Formula	Symmetry	Method	Bulk modulus [GPa]
rhombohedral CuInSTe	R3m, No. 160	DFT-PBEsol	59